First-principles data

Sb3O4F (P21/c, #14), 300 K by r²SCAN => ω at 50% κ_ph accumulation (100 nm grains) 35 cm⁻¹, ω at 90% κ_ph accumulation (100 nm grains) 220 cm⁻¹
MgZnGeO4 (P4122), at 600 K by r²SCAN => ω at 50% κ_ph accumulation (100 nm grains) 82 cm⁻¹, ω at 90% κ_ph accumulation (100 nm grains) 201 cm⁻¹